DFT results

crystal; space group; case; theory; remark; result
Ba2CaAl2P4; C2/m, No. 12; oxygen dopant on a phosphorus site, 4i site at (0.47, 0, 0.25); HSE06 hybrid DFT; -; "ε(0/+) − Ev 1.00 eV; Ec − ε(0/+) 0.02 eV"
Cs2LiAl3F12; R-3m, No. 166; vacant fluorine site, Wyckoff site 18h, x = 0.14, y = 0.86, z = 0.93; HSE06 hybrid DFT; -; "ε(0/+) − Ev 7.47 eV; Ec − ε(0/+) 2.15 eV; ε(-/0) − Ev 8.25 eV; Ec − ε(-/0) 1.36 eV"
NZP-type SrZr4(PO4)6; -; interstitial hydrogen atom; r²SCAN with HSE06 band edges; -; "ε(-/+) − Ev 4.63 eV; Ec − ε(-/+) 1.78 eV"
Tb3Cu3Sb4; I-43d, No. 220; zirconium dopant on a terbium site; HSE06 hybrid DFT; "further charges may be stable; 4f levels left out"; "ε(0/+) − Ev 0.58 eV; Ec − ε(0/+) 0.00 eV"
Sr2ZnP2; Cmc2_1, No. 36; carbon dopant on a phosphorus site, site at 0 0.17 0.72, multiplicity 4, Wyckoff letter a; r²SCAN+rVV10 with HSE06 band edges; -; "ε(-/0) − Ev 0.42 eV; Ec − ε(-/0) 1.12 eV"
4H-silicon carbide; -; pair made of a boron dopant on a carbon site and an interstitial fluorine atom; r2SCAN meta-GGA; -; "ε(+/2+) − Ev -0.11 eV; ε(0/+) − Ev 0.22 eV; ε(2-/0) − Ev 1.74 eV"
O45.45Hf18.18Si18.18N18.18 glass; -; vacant oxygen site, averaged over sites; HSE06 hybrid DFT; "this method failed its lab check in oxides; a learned potential made the glass"; "ε(+/2+) − Ev 3.10 eV; Ec − ε(+/2+) 1.29 eV; ε(0/+) − Ev 2.02 eV; Ec − ε(0/+) 2.36 eV; ε(-/0) − Ev 3.80 eV; Ec − ε(-/0) 0.58 eV"
BaMo4O8(PO4)2; I-42m, No. 121; carbon dopant on an oxygen site, 8i site at (0.13, 0.13, 0.59); r²SCAN with HSE06 band edges; further charges may be stable; "ε(-/0) − Ev 2.26 eV; Ec − ε(-/0) 0.96 eV; ε(2-/-) − Ev 3.07 eV; Ec − ε(2-/-) 0.14 eV"
BiInSe3; Cmc2_1, No. 36; vacant selenium site, site at 0 0.08 0.34, multiplicity 4, Wyckoff letter a; DD-RSH-CAM; further charges may be stable; "ε(0/2+) − Ev 1.20 eV; Ec − ε(0/2+) 0.35 eV"
ScAlCO; P6_3mc, No. 186; nitrogen dopant on an oxygen site; r²SCAN with HSE06 band edges; -; "ε(-/0) − Ev 0.04 eV; Ec − ε(-/0) 2.14 eV"
Sm2O2(CN2); P-3m1, No. 164; samarium self-interstitial; r²SCAN with HSE06 band edges; "further charges may be stable; 4f levels left out"; "ε(-/0) − Ev 4.20 eV; Ec − ε(-/0) 0.85 eV; ε(3-/-) − Ev 4.42 eV; Ec − ε(3-/-) 0.63 eV"
SrAg2SiS4; I222; N on S's site; HSE06 hybrid DFT; -; "ε(-/0) − Ev 0.04 eV; Ec − ε(-/0) 1.67 eV"